DFT results

LiYTe₂ [R3m] by r2SCAN meta-GGA => unit-cell volume (hexagonal axes) 448.2 Å³, number of atoms in the cell 12, volume per atom 37.35 Å³
Si₃Ge₃N₈ [R3̄m] by revPBE => unit-cell volume (hexagonal axes, 42 atoms) 398.5 Å³
In₃BP₄ [P4̄3m] by DFT (PBE) => unit-cell volume (Z = 1) 175.1 Å³, volume per atom 21.89 Å³
BiInO₂ [P6₃/mmc] by r2SCANh => unit-cell volume (Z = 2) 132.7 Å³
Na₆BaHf₂Ti₆O₂₀ [R3̄] by r2SCAN+U => unit-cell volume (hexagonal axes) 1316 Å³, number of atoms in the cell 105
Li₂PdI₆ [I4/mmm] by r2SCAN meta-GGA => unit-cell volume 653.5 Å³, number of formula units Z 2
MnReCl6 [R3] by r2SCAN+U => unit-cell volume (hexagonal axes, Z = 3) 580.6 Å³
Cs2AuTi9N12 [P-1] by r2SCAN meta-GGA => unit-cell volume 390.0 Å³, number of formula units Z 1, volume per atom 16.25 Å³
In₂Ga₃Sb₅ [I4̄m2] by PET-OMat-S+D3(BJ) (machine-learned potential) => unit-cell volume 624.1 Å³, number of formula units Z 2, volume per atom 31.20 Å³
BN [F4̄3m] by DFT (PBE) => unit-cell volume (Z = 4) 47.66 Å³, volume per atom 5.957 Å³
Pd₃Sn₂S₂ [R3̄m] by r2SCAN meta-GGA => unit-cell volume (hexagonal axes) 408.4 Å³, number of formula units Z 3
chalcopyrite CuGaSe2 [I-42d] by DFT (PBEsol) => unit-cell volume (16 atoms) 347.4 Å³, volume per atom 21.71 Å³
KGdCo₂O₆ [P4/mmm] by DFT (PBEsol) => unit-cell volume (10 atoms) 104.8 Å³
Ta₄InGaSnC₂ [P3m1] by r2SCAN meta-GGA => unit-cell volume 144.3 Å³, number of formula units Z 1
B₇PAs₂Sb₄ [R3m] by DFT (PBEsol) => unit-cell volume (hexagonal axes) 663.0 Å³, number of atoms in the cell 42
SnGeF₈ [C2/m] by PBE+D3(BJ) (remark: doubtful) => unit-cell volume 262.8 Å³, number of formula units Z 2, volume per atom 13.14 Å³
In₆P₅As [C2] by DFT (PBEsol) => unit-cell volume 619.8 Å³, number of atoms in the cell 24
CuNpF₆ [I4/m] by r2SCAN meta-GGA => unit-cell volume (Z = 2) 280.8 Å³
MgYAg₂ [Fm3̄m] by SCAN+rVV10 => unit-cell volume 328.2 Å³, number of formula units Z 4
Na₂AlH₅ [P4/mmm] by r2SCAN meta-GGA => unit-cell volume 96.48 Å³, number of atoms in the cell 8
Ta₃Al₃C₅ [P6₃/mmc] by PET-MAD-S 1.6 (machine-learned potential) => unit-cell volume (Z = 2) 245.7 Å³
orthorhombic SmCoO₃ by r2SCAN meta-GGA => unit-cell volume (20 atoms) 211.2 Å³
Zn2TiO4 [P4122] by r2SCAN meta-GGA => unit-cell volume 301.6 Å³, number of atoms in the cell 28
InAuP2 [R3m] by DFT (PBEsol) => unit-cell volume (hexagonal axes, 12 atoms) 275.1 Å³